DFT results

Formula  Symmetry  Functional  E_above_hull [meV atom⁻¹]  Cohesive energy per atom [eV per atom]  Total DOS at the Fermi energy [per eV per atom]  Unrenormalized Sommerfeld coefficient γ0 [mJ/(mol K²)]  Theoretical density [g/cm³]  ΔHf (incl. SOC) [eV per atom]
Y6Sb3As2Te  C2/m, monoclinic  r2SCAN+rVV10  25  5.18  0.18  5.0  5.88  -1.587
LaAu2Ga3  P6/mmm, hexagonal  r2SCAN meta-GGA  104  3.78  0.30  4.26  10.36  -0.577